Calculated properties

| crystal | space group | theory | remark | result |
|---|---|---|---|---|
| Ag₂Cu₄Pt | Imm2 | PET-OMAD-S (machine-learned potential) | - | unit cell volume (14 atoms) 188.5 Å³; volume per atom 13.46 Å³ |
| trithiazyl trifluoride (N₃S₃F₃) | R3̄ | r2SCAN+D4 | - | volume of the conventional unit cell (hexagonal axes) 822.4 Å³; number of atoms in the cell 54; volume per atom 15.23 Å³ |
| MgGdSc2Pt2 | C2/m | GGA-PBEsol | - | unit cell volume (12 atoms) 240.2 Å³ |
| Ni₃MnFe₂O₈ | R3m | r²SCAN | - | cell volume (hexagonal axes) 420.8 Å³; number of formula units Z 3 |
| Sc₄AgAl₃ | Pmmm | HSE | - | volume of the conventional unit cell (8 atoms) 156.7 Å³ |
| In₅N₃As₂ | R3̄m | HSE | - | cell volume (hexagonal axes) 490.3 Å³; number of formula units Z 3; volume per atom 16.34 Å³ |
| Ba2F5 | Ibam | SOGGA | - | conventional cell volume (28 atoms) 454.7 Å³ |
| RaSrSTe | R3m | HSE | - | cell volume V (hexagonal axes, Z = 3) 439.0 Å³ |
| ordered Rb₀.₅Cs₀.₅Au₂As₀.₅P₀.₅ | F222 | r²SCAN | - | volume of the conventional unit cell (32 atoms) 1080 Å³; volume per atom 33.75 Å³ |
| HfTaW₄C₄ | P2/m | PET-OMat-S (machine-learned potential) | - | unit cell volume (10 atoms) 123.1 Å³; volume per atom 12.31 Å³ |
| Cr₂CoGa₂ | I4/mmm | BEEF-vdW | - | unit cell volume 127.3 Å³; number of atoms in the cell 10 |
| Hf₂TiS₄Se₂ | C2/m | SevenNet-0+D3(BJ) (machine-learned potential) | - | cell volume V (18 atoms) 377.6 Å³ |
| BaLa7Mg5Nb3O24 | P1 | r²SCAN | - | volume of the conventional unit cell 509.6 Å³; number of formula units Z 1 |
| CoNi₂Cu₂ | R3̄m | r²SCAN | - | unit-cell volume (hexagonal axes) 327.0 Å³; number of atoms in the cell 30; volume per atom 10.90 Å³ |
| CaPd₄ZnAl₂ | R3̄m | r²SCAN | - | unit cell volume (hexagonal axes, Z = 3) 403.7 Å³ |
| Hf₅Ir₃C | P6₃/mcm | r²SCAN | - | cell volume (Z = 2) 305.6 Å³; volume per atom 16.98 Å³ |
| Na₂H₂SSe | Pm | SevenNet-l3i5 (machine-learned potential) | doubtful: it relaxed to a cell whose proportions differ from the given one's by over 8% | unit cell volume 115.7 Å³; number of atoms in the cell 6 |
| Pd3PtZn2 | P4/mmm | HSE | - | conventional cell volume (Z = 1) 86.35 Å³; volume per atom 14.39 Å³ |
| Li | Fm-3m | r²SCAN | - | cell volume (4 atoms) 83.76 Å³ |
| Al2BN3 | Amm2 | optPBE-vdW | - | unit-cell volume 279.2 Å³; number of formula units Z 4; volume per atom 11.63 Å³ |
| scandium monosulfide (ScS) | P6₃/mmc | rev-vdW-DF2 | - | cell volume 71.19 Å³; number of formula units Z 2 |
| RbSnS₂F | P2₁/m | r²SCAN | - | cell volume 245.8 Å³; number of atoms in the cell 10; volume per atom 24.58 Å³ |
| indium monoselenide (InSe) | R3m | PBE+D3(BJ) | - | unit cell volume (hexagonal axes, Z = 6) 348.3 Å³; volume per atom 29.03 Å³ |
| Ra₂CaWO₆ | Fm3̄m | r2SCAN+U | - | cell volume V 615.2 Å³; number of formula units Z 4 |
| ZnSiN2 | P-6m2 | PBE+D3(BJ) | - | cell volume 46.07 Å³; number of atoms in the cell 4 |
| Pb₂CaNAs | P4/mmm | PET-OMat-S (machine-learned potential) | - | unit cell volume (5 atoms) 121.1 Å³ |
| C₁₈H₃₀F₂O₂P₂ | P1̄ | r2SCAN+rVV10 | - | unit-cell volume 456.8 Å³; number of formula units Z 1 |
| Sc₂Zr₃S₇ | C2/m | r²SCAN | - | unit cell volume (Z = 2) 483.6 Å³ |
| Nb₂VN₃ | Pmn2₁ | GGA-PBE | - | unit-cell volume (12 atoms) 122.7 Å³; volume per atom 10.23 Å³ |
| Cd2SnGeAs4 | I-4 | r²SCAN | - | conventional cell volume (16 atoms) 429.6 Å³ |
| CsPd₃O₄ | P4/mmm | r²SCAN | - | volume of the conventional unit cell 158.6 Å³; number of atoms in the cell 8 |
| CrSn₂ | I4/mmm | SCAN | - | unit cell volume 109.8 Å³; number of atoms in the cell 6 |